Simulation summary

[rSCAN] akimotoite (MgSiO3) [R-3] (remark: doubtful: it includes the strain energy of another functional's geometry): E_f = -3.03 eV per atom; vs measured: formation enthalpy -1486.6 kJ/mol (ilmenite, 298.15 K)
[r²SCAN] CIn7Nb2 [R-3m], wavelength: 1240, thickness: 10: volume-normalized absorption cross-section of a small spherical particle in water, averaged over λ = 400–700 nm = 7.0 μm² per μm³, volume-normalized absorption cross-section of a small spherical particle in water, averaged over λ = 700–1350 nm = 1.8 μm² per μm³, average interband ε_2 from 800 to 2500 nm = 93.8
[GGA-PBE] wurtzite ZnS [P63mc]: calculated energy band gap = 2.31 eV; vs measured: band gap 3.91 eV (2H, 2 K, gap at Gamma)
[r²SCAN] Ag3PO4 (silver phosphate) [Pmn2_1]: E_f = -1.21 eV per atom; vs measured: Ag3PO4 (cubic, P-43n): formation enthalpy -990 kJ/mol (298 K)
[r²SCAN] AlMg2Zn3 [P6_3/mmc]: α_sol (flat surface) = 20 %, plasmonic quality factor −ε_1/ε_2 at 300 nm = 2.93, reflectance (300 nm) = 83 %, daylight transmittance at a film thickness of 10 nm = 10 %, reflectivity difference ΔR between polarisations at λ = 300 nm = 2 points
[r²SCAN] CsHg4La [P6/mmm]: calculated energy band gap = 0.00 eV
[GGA-PBE] zinc blende beryllium sulfide: E_f = -1.07 eV per atom; vs measured: formation enthalpy -233.9 kJ/mol (298 K)
[PET-OMAD-S (machine-learned potential)] D022-Ga3Ti [I4/mmm]: G_H = 67.97 GPa, Young's modulus E in the Hill approximation = 167.7 GPa, second-order elastic constant C11 = 186.7 GPa, second-order elastic constant C12 = 95.04 GPa, second-order elastic constant C13 = 46.35 GPa, second-order elastic constant C33 = 197.0 GPa
[r²SCAN] C2HfTa [P4/mmm]: lowest Γ-point phonon frequency excluding acoustic modes (imaginary reported as negative) = 160.3 cm-1
[r2SCAN+U] Ba3Co2O6 [I4/mmm]: mass density = 6.06 g/cm³
[r2SCAN, averaged at 300 K] pyrochlore calcium pyroniobate: mean hole effective mass m_h* = 2.78 m0
[GGA-PBE] bcc potassium, -2.4% biaxial strain in the (110) plane: D(E) averaged from about 0.2 eV below to about 0.2 eV above E_F = 0.653 states/eV per atom, average electron speed at the Fermi level = 8.982 10⁵ m/s, directionally averaged bare plasma frequency = 4.652 eV, directionally averaged resistivity–mean free path product = 20.08 10⁻¹⁶ Ω m², strain energy per atom = 2.494 meV/atom, average in-plane stress (tensile positive) = -0.286 GPa; vs measured: unstrained K (Im-3m): plasma energy 3.9 eV
[r²SCAN] BaSrPt2O6 [P3m1]: E_f = -1.68 eV per atom
[r²SCAN] Cs3F6Ga [I4/m] (remark: without LO-TO splitting): maximum zone-center phonon frequency (no LO-TO splitting) = 524 cm-1
[GGA-PBEsol] CdZn2Sb2 [P-3m1]: lowest Γ-point phonon frequency excluding acoustic modes (imaginary reported as negative) = 47.84 cm-1
[GGA-PBEsol] Cl2CsK [P4/mmm]: mass density = 2.746 g/cm³, avg. NN distance r_NN = 3.323 Å, K–neighbour distance averaged over the 6 closest atoms = 3.324 Å, Cs–neighbour distance averaged over the 6 closest atoms = 3.324 Å